Compound & Space group & Method & Result \\
\hline
Mg2In4AlZnSn4 & I222 & r²SCAN+rVV10 & volume of the unit cell (Z = 2) 585.2 Å³; volume per atom 24.39 Å³ \\
Fe5Rh3 & Im-3m, no. 229 & LDA & volume of the unit cell 195.4 Å³; number of atoms in the cell 16; volume per atom 12.21 Å³ \\
In3AlAs4 & R3m & LDA & volume of the unit cell (hexagonal axes) 629.9 Å³; number of atoms in the cell 24 \\
Ti3Si4C7 & R3m & PET-OMat-S (machine-learned potential) & volume of the unit cell (hexagonal axes, Z = 3) 490.6 Å³ \\
Co3Pt4Cu5 & P3m1, no. 156 & PBEsol & volume of the unit cell 152.2 Å³; number of atoms in the cell 12 \\
La4Sb2Te & I-42d, no. 122 & revTPSS & volume of the unit cell (28 atoms) 891.8 Å³; volume per atom 31.85 Å³ \\
NbMnPb2Si2 & C2/m, no. 12 & PBEsol & volume of the unit cell 227.6 Å³; number of formula units Z 2; volume per atom 18.97 Å³ \\
ZrTiF6 & Fm-3m, no. 225 & PBE & volume of the unit cell 557.1 Å³; number of formula units Z 4 \\
ZnIn2SnO6 & P-6m2, no. 187 & MACE-MPA-0 (machine-learned potential) & volume of the unit cell 131.9 Å³; number of atoms in the cell 10 \\
Lu6ZnInC2 & P4/mmm & PBEsol & volume of the unit cell 208.1 Å³; number of formula units Z 1; volume per atom 20.81 Å³ \\
PtCoB2 & P21/m, no. 11 & PBE & volume of the unit cell 75.69 Å³; number of atoms in the cell 8 \\
Cr2TaWN4 & P3 & PET-OMat-S (machine-learned potential) & volume of the unit cell (Z = 3) 275.7 Å³; volume per atom 11.49 Å³ \\
ordered AlP0.5As0.5 & P-4m2, no. 115 & PBE & volume of the unit cell 88.64 Å³; number of atoms in the cell 4 \\
ordered PbZnS0.5Se1.5 & R3m, no. 160 & r²SCAN+rVV10 & volume of the unit cell (hexagonal axes, 24 atoms) 669.0 Å³; volume per atom 27.87 Å³ \\
Ti2Ag & I4/mmm, no. 139 & PBE & volume of the unit cell 104.2 Å³; number of formula units Z 2 \\
LaGaTeSe & Pm, no. 6 & WC & volume of the unit cell (8 atoms) 209.5 Å³ \\
RbSc2SbS5 & C2/m & r²SCAN+rVV10 & volume of the unit cell (Z = 4) 901.8 Å³ \\
BaCaHfO4 & Cmcm, no. 63 & HSE06 & volume of the unit cell (Z = 8) 837.8 Å³ \\
ordered Ge0.125Si0.875 & R3m, no. 160 & Tersoff (force field) & volume of the unit cell (hexagonal axes, 24 atoms) 488.0 Å³ \\
BeCdSi2As4 & I-4, no. 82 & PET-OMAD-S (machine-learned potential) & volume of the unit cell 338.8 Å³; number of formula units Z 2 \\
TiSi & Cmmm, no. 65 & r2SCAN & volume of the unit cell (Z = 2) 57.62 Å³ \\
BaFe2Se3 & Pnma, no. 62 & AM05 & volume of the unit cell 547.4 Å³; number of formula units Z 4 \\
BaPdO3 & P6322, no. 182 & SevenNet-0 (machine-learned potential) & volume of the unit cell (10 atoms) 179.4 Å³ \\
rock-salt LuS & Fm-3m & PBE & volume of the unit cell 156.1 Å³; number of atoms in the cell 8 \\
SrIrO4 & Pbcn & r2SCAN & volume of the unit cell (24 atoms) 361.9 Å³; volume per atom 15.08 Å³ \\
Sc2IrNi & Fm-3m, no. 225 & PBEsol & volume of the unit cell (Z = 4) 252.9 Å³ \\
Pr2CBr & P63/mmc, no. 194 & r2SCAN & volume of the unit cell (Z = 2) 192.0 Å³ \\
Ba3Bi2TeO9 & P-3c1, no. 165 & r2SCAN & volume of the unit cell (Z = 2) 494.7 Å³ \\
FeScSe3 & P-6m2, no. 187 & r²SCAN+rVV10 & volume of the unit cell (5 atoms) 114.8 Å³ \\
Hf3TaN & Pm-3m, no. 221 & r2SCAN & volume of the unit cell 87.50 Å³; number of formula units Z 1 \\
LaY3Fe4C4 & I4mm, no. 107 & HISS & volume of the unit cell (Z = 2) 369.2 Å³ \\
Hf4NiRh & F-43m, no. 216 & r2SCAN & volume of the unit cell 1784 Å³; number of formula units Z 16 \\